According to r2SCAN+rVV10, Eu$_2$TeBr$_2$ (space group R$\bar{3}$m) has a monolayer ionization potential of 4.00 eV, an electron affinity E$_{EA}$ of the free-standing monolayer of 3.46 eV, a single-layer total magnetization of 14 μB per formula unit, a monolayer thickness between outermost atomic centers of 6.95 Å, a single-layer strain on separation from the parent crystal of -0.2 % and an interlayer spacing in the crystal of 9.88 Å.
According to r2SCAN+rVV10, MgTe (space group R-3m) has a monolayer ionization potential of 6.28 eV, an electron affinity E$_{EA}$ of the free-standing monolayer of 2.84 eV, a monolayer thickness between outermost atomic centers of 3.66 Å, a single-layer strain on separation from the parent crystal of 0.0 %, an interlayer spacing in the crystal of 7.12 Å and a shortest interlayer contact of 4.37 Å.